Simulation summary

Within r2SCAN+SOC, SrScP [P4/nmm] is found to have a cell volume (6 atoms) of 171.9 Å³.
Within r²SCAN, NaPb [P4/mmm, no. 123] is found to have a cell volume (Z = 1) of 55.42 Å³.
Within HSE06, K₂NaAgF₆ [Fm3̄m, no. 225] is found to have a cell volume (Z = 4) of 627.6 Å³.
GaTaS₂Se₂ [Pm, no. 6] was studied in PBE+D3(BJ), where its cell volume (Z = 1) equals 131.5 Å³.
Within r2SCAN+U, CaNiIn2O5 [Pbam] is found to have a cell volume of 431.6 Å³ and a number of formula units Z of 4.
Within SevenNet-0 (machine-learned potential), TaMo [Pm-3m] is found to have a cell volume of 33.86 Å³ and a number of formula units Z of 1.
CoTe2 [Pa-3] was studied in r2SCAN+rVV10, where its cell volume (Z = 4) equals 254.6 Å³ and its volume per atom equals 21.22 Å³.
Within LDA, dhcp Cu is found to have a cell volume (4 atoms) of 43.56 Å³ and a volume per atom of 10.89 Å³.
Within SevenNet-l3i5 (machine-learned potential), Zr₄CS [P2/m, no. 10] is found to have a cell volume (Z = 1) of 113.6 Å³ and a volume per atom of 18.93 Å³.
Within r²SCAN, Ca₂Ag₃AuGe₂S₄Se₄ [P2, no. 3] is found to have a cell volume (Z = 1) of 388.2 Å³ and a volume per atom of 24.26 Å³.
Within LDA, wurtzite CdSe [P63mc] is found to have a cell volume (Z = 2) of 109.4 Å³.
RhIr2Mg3 [P4/mmm] was studied in HSE06, where its cell volume equals 88.10 Å³ and its number of formula units Z equals 1.